Computed values

| crystal | space group | method | result |
|---|---|---|---|
| Cd₂P₂Ra | P3̄m1, trigonal | r2SCAN+rVV10 shifted to the HSE06 gap | n_∞ 3.17; high-frequency dielectric constant ε_∞ 10.0; real refractive index (589 nm) 3.81; static electronic birefringence 0.068; birefringence at 589 nm 0.095; optical absorption edge at 1 μm⁻¹ (direct transitions only) 1.34 eV |
| Ca₂K₂PSb | P4mm, tetragonal | r2SCAN+rVV10 shifted to the HSE06 gap | n_∞ 2.40; high-frequency dielectric constant ε_∞ 5.76; real refractive index (589 nm) 2.79; static electronic birefringence 0.016; birefringence at 589 nm 0.020; optical absorption edge at 1 μm⁻¹ (direct transitions only) 2.31 eV |
| F₂I₂K₂Pb | I4/mmm, tetragonal | r2SCAN shifted to the HSE06 gap+SOC | n_∞ 1.93; high-frequency dielectric constant ε_∞ 3.72; real refractive index (589 nm) 2.02; static electronic birefringence 0.348; birefringence at 589 nm 0.454; Abbe value 12 |
| RbTe₄Tm | P4/nbm, tetragonal | r2SCAN+rVV10 shifted to the HSE06 gap | n_∞ 3.05; high-frequency dielectric constant ε_∞ 9.33; real refractive index (589 nm) 4.27; static electronic birefringence 0.948; birefringence at 589 nm 2.333; optical absorption edge at 1 μm⁻¹ (direct transitions only) 1.89 eV |